BeCsPO4 (Pnma); r2SCAN; shear modulus: 45.1 GPa; Young's modulus: 112 GPa; Poisson ratio: 0.25; density: 3.96 g/cm³; hydrostatic bulk modulus: 62.9 GPa; universal anisotropy index: 1.3
B (Pnnm); r2SCAN; specific heat at 300 K: 1.06 J/(g K)
ZnSn2HgTe4 (C2/m); PET-OMat-S (machine-learned potential); formation energy: -0.20 eV per atom
cinnabar-type HgSe (P3_221), Hg-site Li (Li(Hg)), growth conditions giving the lowest defect formation energy; r2SCAN+rVV10 with HSE06 band edges (remark: further charges may be stable); formation energy with Fermi level at valence band top (charge +1): 0.44 eV; formation energy with Fermi level at valence band top (charge -1): 1.03 eV